Simulation summary

[r2SCAN meta-GGA] Hf1 Mn1 Pd14 (No. 123): E above hull = 22 meV/atom, cohesive energy = 4.52 eV/atom, electronic DOS g(EF) = 0.86 per eV per atom, bare linear specific-heat coefficient γb = 32.3 mJ/(mol K²), density ρ = 11.79 g/cm³, formation energy per atom including spin-orbit coupling = -0.330 eV/atom